V3PN (Cmcm) | PBEsol | conventional cell volume 215.7 Å³ | number of atoms in the cell 20
AuLuBa2O4 (P4/mmm) | r²SCANh | conventional cell volume (8 atoms) 153.7 Å³